DFT results

Compound & Space group & Method & Result \\
\hline
Ca$_{2}$Li$_{3}$S$_{6}$U & #12 & r²SCAN shifted to the HSE06 gap & refractive index extrapolated to infinite wavelength 2.22; optical dielectric constant 4.92; n at 589 nm 2.32; long-wavelength birefringence 0.032; Δn at 589 nm 0.035; constringence 15 \\
BiP$_{2}$Se$_{6}$Tl & #14 & r²SCAN+rVV10 shifted to the HSE06 gap & refractive index extrapolated to infinite wavelength 3.07; optical dielectric constant 9.42; n at 589 nm 3.66; long-wavelength birefringence 0.089; Δn at 589 nm 0.073; energy at which direct absorption first reaches 1 per micrometre 2.08 eV \\
K$_{3}$O$_{8}$P$_{2}$Pu & #11 & r²SCAN shifted to the HSE06 gap & refractive index extrapolated to infinite wavelength 1.63; optical dielectric constant 2.64; n at 589 nm 1.64; long-wavelength birefringence 0.008; Δn at 589 nm 0.009; constringence 71 \\
O$_{6}$PuRb$_{2}$Y & #225 & r²SCAN shifted to the HSE06 gap & refractive index extrapolated to infinite wavelength 2.15; optical dielectric constant 4.64; n at 589 nm 2.30; constringence 8.5; energy at which direct absorption first reaches 1 per micrometre 3.11 eV; theoretical absorption onset energy minus bandgap 0.03 eV \\